With PBEsol+SOC, we obtain for SrCa3Zn2 (space group P4mm) a near-Fermi-level density of states (DOS, window half-width ≈ 0.2 eV) of 0.810 states/eV per atom.
Calculations on NiGa on AlGaN2(0001) with r2SCAN meta-GGA yield an interfacial energy γ of 1.31 J/m^2.
With MACE-MPA-0 (machine-learned potential), we obtain for Li5Ag (space group P-62m, No. 189) a C44 of 8.90 GPa, an isotropic Poisson ratio (VRH) of 0.300, an isotropic aggregate V_P of 3.838 km/s, a polycrystalline transverse sound velocity of 2.050 km/s and a Debye temperature from elastic constants of 260.1 K.
Calculations on Cs2PS4 (space group P21/m, No. 11) with r²SCAN+rVV10 yield a density of states at the Fermi energy of 0.080 per eV per atom.